Simulation summary

Within r²SCAN, Ce$_6$Pd$_{12}$In$_5$ (space group P6$_3$/mcm) is found to have an electrons per atom (filled shells, In 5s) of 1.2, a band centre from the Fermi level (filled shells, In 5s) of -5.85 eV, an electrons per atom (filled shells, In 5p) of 2.1 and a band centre from the Fermi level (filled shells, In 5p) of -2.49 eV.